Calculated properties

When the (0001) surface of hexagonal Mn3Ge in P63/mmc is calculated with DFT-r2SCAN, the E$_{surf}$ is 1.26 J/m².

We ran r²SCAN+rVV10 on the (010) surface of Hf2ZnN in Cmcm and found that its E$_{surf}$ is 1.91 J/m².